DFT (r2SCAN) predicts that Sr₂WO₅ (space group Pnma) has a single-crystal elastic constant C44 of 60.5 GPa, a single-crystal elastic constant C55 of 66.1 GPa and a single-crystal elastic constant C66 of 46.2 GPa.
DFT (r2SCAN) predicts that TiNbCo (space group Cmcm) has a single-crystal elastic constant C11 of 240 GPa, a single-crystal elastic constant C12 of 128 GPa, a single-crystal elastic constant C13 of 124 GPa, a single-crystal elastic constant C22 of 225 GPa, a single-crystal elastic constant C23 of 132 GPa and a single-crystal elastic constant C33 of 244 GPa.
r2SCAN+rVV10 predicts that the LaH₂(111)/Ba₄Ta₂O₉(0001) interface has a shortest nearest-neighbour distance across the interface of 2.52 angstrom.
DFT (r2SCAN) gives Pd₃In₂Se₂ (space group R-3m) a shear modulus of 22.6 GPa, a modulus of elasticity in tension of 61.7 GPa, a Poisson's ratio σ of 0.36, a mass density of 8.45 g cm⁻³, a bulk modulus B of 74.5 GPa and a universal anisotropy of 1.4.
hybrid DFT (HSE06) predicts that the (110) surface of CuNiCr2O8 (space group C2/m) (ending in O over Cr and 3 O, from the bulk band edges) has a surface ionisation energy of 9.51 eV.
DFT (r2SCAN) predicts that UMoC₂ (space group Pnma) has an unscreened Drude plasma energy of 1.84 eV, a minimum unscreened plasma energy over polarizations of 1.30 eV, a lowest volume plasmon energy Ep of 18.17 eV, a solar absorptance αs (opaque) of 47 %, a daylight transmission at 10 nm thickness of 24 % and a width of the energy range where the principal components of Re ε differ in sign of 0.00 eV.
r2SCAN+rVV10 predicts that GeBSe4 (space group I41/a) has a width of the energy range where the principal components of Re ε differ in sign of 0.77 eV and a mean interband ε″ (800–2500 nm) of 0.89.
DFT (r2SCAN) gives NdIrSi₃ (space group I4mm) a ρλ product along the least favorable axis of 20.7 ×10⁻¹⁶ Ω m².
DFT (r2SCAN) gives Hf₄OsIrPd₂Sn₂AsTe(11-20) surface (space group R3m) a work function φ of 4.12 eV.
HSE06 + spin-orbit coupling gives conduction-band electrons in SrZnAs₂O₇ (space group P2₁/c) a thermopower at 600 K for a doping level of 1e+18 cm⁻³ of -476 uV/K, a thermopower at 600 K for a doping level of 1e+19 cm⁻³ of -281 uV/K and a thermopower at 600 K for a doping level of 1e+20 cm⁻³ of -113 uV/K.
DFT (r2SCAN) predicts that Sr₅Ga₂Sb (space group I4/mcm) has a net μ_spin (SOC) of 2.28 μB per formula unit.
DFT (r2SCAN) predicts that ThNi₂RuBe₂(221) surface (space group Cmmm) (without spin polarization) has a γ_surf of 2.12 J m⁻².
r2SCAN with HSE06 band edges predicts that Li(Ca) in SrCaZnP₂ (space group Cmc2₁) has a transition level ε(0/-) measured from the VBM of 0.02 eV and a transition level ε(0/-) measured down from the CBM of 0.98 eV.
DFT (LDA) predicts that Zr3Ta3N (space group Fd-3m) has a formation energy per atom of -0.58 eV atom⁻¹.
PBEsol+D3 gives C₉H₈BrNO (space group P-1) (at p = 4 GPa) a calculated smallest direct gap of 2.690 eV.
OFR2 gives AuAgIn(110) surface (space group I4mm) (film thickness 4.5 Å) a work function φ of 4.15 eV.